Simulation summary

According to optPBE-vdW, Al₄Ge₂MnY₂ [I4/mmm, No. 139] has a density of states within about 0.2 eV of the Fermi level of 0.547 states/eV per atom, a spin polarisation near the Fermi level of -37.11 % and a largest spin moment on one atom of 1.425 μB.